According to r²SCAN+U, Cr(SO4)F (C2/c) (at 300 K) has a median mean free path (MFP) of heat-conducting phonons of 30 nm, a median group speed of heat-conducting phonon modes of 3.6 km s⁻¹ and a median τ of heat-carrying phonons of 6.4 ps.
At the r²SCAN+U level, CaFeLaO6Ta (Pc) (600 K) shows a median mean free path (MFP) of heat-conducting phonons of 15 nm, a median group speed of heat-conducting phonon modes of 2.7 km s⁻¹ and a median τ of heat-carrying phonons of 4.0 ps.
At the DFT (r2SCAN) level, L12-ordered IrMn3 (300 K) (remark: These force constants put the top of the spectrum at 283 cm⁻¹, where frozen waves give 303, so the fit is doubtful) shows a median mean free path (MFP) of heat-conducting phonons of 18 nm, a median group speed of heat-conducting phonon modes of 2.3 km s⁻¹ and a median τ of heat-carrying phonons of 7.7 ps.
At the r²SCAN+rVV10 level, Ba2Ge2Se5 (Pnma) (600 K) shows a median mean free path (MFP) of heat-conducting phonons of 11 nm, a median group speed of heat-conducting phonon modes of 1.7 km s⁻¹ and a median τ of heat-carrying phonons of 5.8 ps.
According to DFT (r2SCAN), the yttrium indium sulfide Y3InS6 (Pnnm) (600 K) has a median mean free path (MFP) of heat-conducting phonons of 3.3 nm, a median group speed of heat-conducting phonon modes of 2.2 km s⁻¹ and a median τ of heat-carrying phonons of 1.6 ps.
According to DFT (r2SCAN), B2GaO6Sc (R-3) (600 K) has a median mean free path (MFP) of heat-conducting phonons of 16 nm, a median group speed of heat-conducting phonon modes of 4.4 km s⁻¹ and a median τ of heat-carrying phonons of 3.2 ps.
At the r²SCAN+U level, TmFeO3 (Pnma) (at 600 K) shows a median mean free path (MFP) of heat-conducting phonons of 15 nm, a median group speed of heat-conducting phonon modes of 2.9 km s⁻¹ and a median τ of heat-carrying phonons of 5.6 ps.
At the r²SCAN+rVV10 level, the sodium tin selenide Na4SnSe4 (P-421c) (300 K) shows a median mean free path (MFP) of heat-conducting phonons of 10 nm, a median group speed of heat-conducting phonon modes of 1.6 km s⁻¹ and a median τ of heat-carrying phonons of 5.8 ps.
According to r²SCAN+rVV10, the rubidium holmium selenide RbHoSe2 (R-3m) (300 K) has a median mean free path (MFP) of heat-conducting phonons of 18 nm, a median group speed of heat-conducting phonon modes of 1.7 km s⁻¹ and a median τ of heat-carrying phonons of 11 ps.
According to DFT (r2SCAN), Ba2MoO5 (Pna21) (at 300 K) has a median mean free path (MFP) of heat-conducting phonons of 14 nm, a median group speed of heat-conducting phonon modes of 2.2 km s⁻¹ and a median τ of heat-carrying phonons of 6.6 ps.
According to DFT (r2SCAN), HLa2NTe (I-4m2) (300 K) has a median mean free path (MFP) of heat-conducting phonons of 25 nm, a median group speed of heat-conducting phonon modes of 2.1 km s⁻¹ and a median τ of heat-carrying phonons of 12 ps.
At the r²SCAN+rVV10 level, the magnesium mercury sulfide MgHg2S3 (Cmc21) (300 K) shows a median mean free path (MFP) of heat-conducting phonons of 21 nm, a median group speed of heat-conducting phonon modes of 1.3 km s⁻¹ and a median τ of heat-carrying phonons of 13 ps.
At the DFT (r2SCAN) level, the thallium tantalum tungsten oxide TlTaWO6 (Ima2) (300 K) shows a median mean free path (MFP) of heat-conducting phonons of 2.7 nm, a median group speed of heat-conducting phonon modes of 2.4 km s⁻¹ and a median τ of heat-carrying phonons of 1.1 ps.
At the DFT (r2SCAN) level, AgCuF6 (R-3) (at 600 K) shows a median mean free path (MFP) of heat-conducting phonons of 12 nm, a median group speed of heat-conducting phonon modes of 3.0 km s⁻¹ and a median τ of heat-carrying phonons of 3.9 ps.
According to DFT (r2SCAN), As4HfNi3PdTi2 (Pm) (300 K) has a median mean free path (MFP) of heat-conducting phonons of 57 nm, a median group speed of heat-conducting phonon modes of 2.6 km s⁻¹ and a median τ of heat-carrying phonons of 17 ps.
At the DFT (r2SCAN) level, YBiV2O8 (I-4m2) (at 600 K) shows a median mean free path (MFP) of heat-conducting phonons of 8.5 nm, a median group speed of heat-conducting phonon modes of 2.5 km s⁻¹ and a median τ of heat-carrying phonons of 2.6 ps.
According to DFT (r2SCAN), monoclinic GdKO8W2 (600 K) has a median mean free path (MFP) of heat-conducting phonons of 4.7 nm, a median group speed of heat-conducting phonon modes of 2.2 km s⁻¹ and a median τ of heat-carrying phonons of 2.3 ps.
At the DFT (r2SCAN) level, the strontium calcium iridium oxide Sr3CaIr2O9 (P21/c) (300 K) shows a median mean free path (MFP) of heat-conducting phonons of 34 nm, a median group speed of heat-conducting phonon modes of 2.9 km s⁻¹ and a median τ of heat-carrying phonons of 11 ps.
According to DFT (r2SCAN), A15 Nb3Te (300 K) has a median mean free path (MFP) of heat-conducting phonons of 35 nm, a median group speed of heat-conducting phonon modes of 2.2 km s⁻¹ and a median τ of heat-carrying phonons of 17 ps.
At the r²SCAN+rVV10 level, Ba3LaInS6 (R-3c) (at 300 K) shows a median mean free path (MFP) of heat-conducting phonons of 34 nm, a median group speed of heat-conducting phonon modes of 2.3 km s⁻¹ and a median τ of heat-carrying phonons of 13 ps.
According to DFT (r2SCAN), the aluminum phosphide AlP (P42/mnm) (300 K) has a median mean free path (MFP) of heat-conducting phonons of 150 nm, a median group speed of heat-conducting phonon modes of 4.0 km s⁻¹ and a median τ of heat-carrying phonons of 36 ps.
According to r²SCAN+rVV10, the thallium silver thorium selenide TlAgThSe3 (Cmcm) (300 K) has a median mean free path (MFP) of heat-conducting phonons of 3.5 nm, a median group speed of heat-conducting phonon modes of 1.2 km s⁻¹ and a median τ of heat-carrying phonons of 3.2 ps.
At the DFT (r2SCAN) level, the calcium gallium aluminum oxide Ca2GaAlO5 (Ima2) (600 K) shows a median mean free path (MFP) of heat-conducting phonons of 15 nm, a median group speed of heat-conducting phonon modes of 4.1 km s⁻¹ and a median τ of heat-carrying phonons of 2.9 ps.
At the DFT (r2SCAN) level, X1-Lu2O5Si (600 K) shows a median mean free path (MFP) of heat-conducting phonons of 20 nm, a median group speed of heat-conducting phonon modes of 2.7 km s⁻¹ and a median τ of heat-carrying phonons of 6.6 ps.
According to DFT (r2SCAN), the barium strontium copper oxide BaSrCuO3 (C2/m) (300 K) has a median mean free path (MFP) of heat-conducting phonons of 38 nm, a median group speed of heat-conducting phonon modes of 2.8 km s⁻¹ and a median τ of heat-carrying phonons of 13 ps.
At the DFT (r2SCAN) level, BaP2Si2 (P42mc) (600 K) shows a median mean free path (MFP) of heat-conducting phonons of 44 nm, a median group speed of heat-conducting phonon modes of 3.0 km s⁻¹ and a median τ of heat-carrying phonons of 15 ps.
According to r²SCAN+rVV10, the barium magnesium arsenide Ba2MgAs2 (Cmc21) (300 K) has a median mean free path (MFP) of heat-conducting phonons of 38 nm, a median group speed of heat-conducting phonon modes of 2.0 km s⁻¹ and a median τ of heat-carrying phonons of 18 ps.
At the DFT (r2SCAN) level, the zinc manganese aluminum sulfide ZnMnAlS4 (Imma) (300 K) shows a median mean free path (MFP) of heat-conducting phonons of 65 nm, a median group speed of heat-conducting phonon modes of 3.5 km s⁻¹ and a median τ of heat-carrying phonons of 19 ps.
According to r²SCAN+rVV10, AuPS2 (Pm) (300 K) has a median mean free path (MFP) of heat-conducting phonons of 27 nm, a median group speed of heat-conducting phonon modes of 3.1 km s⁻¹ and a median τ of heat-carrying phonons of 7.4 ps.
At the r²SCAN+rVV10 level, the potassium calcium thorium selenide K2CaThSe4 (P2/m) (600 K) shows a median mean free path (MFP) of heat-conducting phonons of 9.3 nm, a median group speed of heat-conducting phonon modes of 1.8 km s⁻¹ and a median τ of heat-carrying phonons of 5.4 ps.
According to DFT (r2SCAN), gamma-TeO2 (P212121) (at 600 K) has a median mean free path (MFP) of heat-conducting phonons of 10 nm, a median group speed of heat-conducting phonon modes of 2.1 km s⁻¹ and a median τ of heat-carrying phonons of 4.9 ps.
At the r²SCAN+U level, the magnesium zinc vanadium oxide Mg3ZnV8O16 (C2) (600 K) shows a median mean free path (MFP) of heat-conducting phonons of 80 nm, a median group speed of heat-conducting phonon modes of 4.1 km s⁻¹ and a median τ of heat-carrying phonons of 14 ps.